Simulation summary

Task: estimate the vdW-DF result for tantalum oxide (Ta<sub>2</sub>O<sub>5</sub>) (Cmmm, #65).
Answer: conventional cell volume 201.3 Å³ and number of formula units Z 2

Q: What does GGA-PBE give for B2 NbRu?
A: The unit cell volume (Z = 1) is 31.90 Å³.